First-principles data

At the r2SCAN+rVV10 level, KZnPO4 [Pna21] shows a magnetic moment of 0.00 μB per formula unit. At the r²SCAN level, ScPdIn2 [Cmcm, no. 63] shows a total spin moment of 0.00 μB per formula unit. According to GGA-PBEsol, MnPt7 [Fm-3m] (remark: not the ground state; doubtful: two programs disagree under PBEsol) has a magnetic moment of 5.04 μB per formula unit. At the GGA-PBE level, ScNi [Pm-3m, no. 221] shows a total magnetic moment of 0.00 μB per formula unit. At the r²SCAN level, Na2BeCoO4 [Pc] shows a net magnetic moment of 0.00 μB/formula unit. At the LDA+SOC level, CrF3 (chromium(III) fluoride) [Pm-3m, no. 221] (remark: other calculations of this phase find no net moment) shows a total spin moment of 3.00 μB per formula unit. At the r²SCAN level, Sc2Co5NiB2 [P4/mbm] shows a total magnetic moment per formula unit of 2.88 μB. According to revPBE, Cs2FeS2 [Ibam] (remark: another spin order may be lower) has a magnetic moment of 4.0 μB/formula unit. At the HSEsol level, FeRh7 [I4/mmm, no. 139] (remark: another spin order may be lower) shows a total magnetic moment of 4.43 μB per formula unit. At the r²SCAN level, GeSi3 [Pmma, no. 51] shows a magnetic moment per formula unit of 0.00 μB. At the HSEsol level, Ag8Mg16InGa7Te32 [I-42m, no. 121] shows a magnetic moment per formula unit of 0.00 μB. According to HSE, IrCo2NiAl4 [R-3m, no. 166] (remark: other calculations of this phase find no net moment) has a net moment per formula unit of 2.24 μB. According to r2SCAN+U, CsMgVF6 [Imma] has a net magnetic moment per formula unit of 0.00 μB. According to GGA-PBEsol, AuIn2Sn [P-3m1, no. 164] has a net magnetic moment of 0.00 μB per formula unit. At the HSEsol level, K40Cu7AsO16Se8 [P1, no. 1] shows a total magnetic moment of 0.00 μB/formula unit. According to r²SCAN, ZrMo2N4 [Pbcm, no. 57] has a total spin moment per formula unit of 0.00 μB. According to r2SCAN+U+rVV10, Co2(CO3)Cl2 [P21/m, no. 11] has a total magnetic moment of 0.00 μB/formula unit. According to r²SCAN, Pd5C3Bi [P312, no. 149] has a magnetic moment of 0.00 μB per formula unit. At the HSE level, Fe3Pt [I4/mmm, no. 139] (remark: doubtful: the run may have ended in a false, metastable or unconverged electronic or spin state) shows a magnetic moment of 9.55 μB per formula unit. According to r2SCAN+U+rVV10, Mg3MnI8 [R-3m, no. 166] has a total magnetic moment of 0.00 μB per formula unit. According to revM06, GdRhH6 [R-3m, no. 166] (remark: another spin order may be lower) has a total spin moment per formula unit of 7.00 μB. At the optB88-vdW level, NiAs-type chromium monotelluride [P63/mmc, no. 194] shows a net moment of 3.93 μB per formula unit. According to AM05, Ba2Cu2CoO2Se2 [I4/mmm, no. 139] (remark: another spin order may be lower) has a net moment of 2.12 μB per formula unit. According to r2SCAN+rVV10, MnU2O6 [Immm, no. 71] has a net moment of 0.00 μB per formula unit.